DFT results

r2SCAN gives the (010) surface of La2Pd3Al5 [Ibam] (ending in Al over LaPd) an outward displacement of the outermost Al atoms relative to the slab centre of -0.62 Å. r2SCAN gives a (311)-oriented Ba₂ZnF₆ surface [Cmce, No. 64] (half a layer of F termination above 2 F and 2 F) an outward displacement of the outermost F atoms relative to the slab centre of -0.37 Å. r2SCAN gives a (0001)-oriented Föppl-structure lithium peroxide surface (half a layer of Li termination above O) an outward displacement of the outermost Li atoms relative to the slab centre of -0.48 Å. r2SCAN gives the (10-11) surface of ZrTaC2 [R-3m] (ending in half a plane of Zr over C) an outward displacement of the outermost Zr atoms relative to the slab centre of -0.09 Å.